Calculated properties

r2SCAN meta-GGA gives ordered Mg0.5Cd0.5SiP2 (#82) a r2SCAN Boltzmann-transport lattice thermal conductivity κl along the best-conducting direction at 300 K of 13.95 W/mK.

r2SCAN meta-GGA predicts that Cu2InAlSe2S2 (P1) has a r2SCAN Boltzmann-transport lattice thermal conductivity κl along the best-conducting direction at 300 K of 5.19 W/mK, a direction-averaged phonon thermal conductivity of the isotopically pure crystal at 300 K from the Boltzmann transport equation with r2SCAN of 5.01 W/mK, a four-phonon contribution to the total scattering rate of heat-carrying phonons at 300 K (BTE, r2SCAN) of 13.3 %, a mean free path above which phonons carry half of the heat at 300 K (Boltzmann transport, r²SCAN) of 139.0 nm, a lattice thermal conductivity along the a axis at 300 K from the Boltzmann transport equation with r2SCAN of 4.99 W/mK and a lattice thermal cond. κ_latt ∥ b (T = 300 K, r2SCAN, Boltzmann eq.) of 4.88 W/mK.